Calculated properties

With DFT-LDA, we obtain for Ba2MgZnGe2 in No. 115 a unit-cell volume of 153.1 Å³, a number of atoms in the cell of 6 and a volume per atom of 25.51 Å³.